Simulation summary

Within r2SCAN, trigonal LuAu3O6 [P-3m1, #164] is found to have a magnetic moment of 0.00 μB per formula unit.

Within r2SCAN+rVV10, hexagonal KMgBr3 [P63/mmc, #194] is found to have a total spin moment of 0.00 μB/formula unit.

Within PBE, tetragonal Co9HgTlPb [I4mm, #107] (remark: another spin order may be lower) is found to have a net magnetic moment of 12.86 μB/formula unit.

Within r2SCAN+rVV10, orthorhombic Ba2YInS5 [Cmc21, #36] is found to have a net moment per formula unit of 0.00 μB.

HfFe3Ag2As4 [P21/c] was studied in r2SCAN+rVV10, where its total magnetic moment equals 0.00 μB per formula unit.

rhombohedral Ca4Y2Mg3Al9 [R-3m, #166] was studied in r2SCAN, where its total magnetization per formula unit equals 0.00 μ_B.

orthorhombic Fe3CoPt2Ni2 [Pmmm, #47] was studied in PBEsol (remark: another spin order may be lower), where its total magnetic moment per formula unit equals 11.82 μB.

Sb5O7I [Pnn2] was studied in HSE06, where its total magnetization per formula unit equals 0.00 μ_B.

Within LDA, CdI2-type TiCl2 [P-3m1, #164] is found to have a net magnetic moment of 0.00 μB per formula unit.

Within HSE06, BaZr(BO3)2 [R-3] is found to have a magnetic moment of 0.00 μB per formula unit.

NaAlVF6 [P-31c] was studied in r2SCAN+U, where its total spin moment per formula unit equals 0.00 μB.

Within HSE06, Er2O2Se [P-3m1] (remark: other calculations of this phase find no net moment) is found to have a total magnetization per formula unit of 6.0 μ_B.

tetragonal EuZn2Ge2 [I4/mmm, #139] was studied in BLYP+U+SOC, where its total magnetization per formula unit equals 7.04 μ_B.

cubic BaSrTiTcO6 [F-43m, #216] was studied in r2SCAN, where its total spin moment equals 0.00 μB/formula unit.

orthorhombic Sc4NiGe8 [Pmm2, #25] was studied in PBEsol, where its magnetic moment per formula unit equals 0.00 μB.

AlV2O4 [I41md] was studied in r2SCAN+U, where its magnetic moment per formula unit equals 0.00 μB.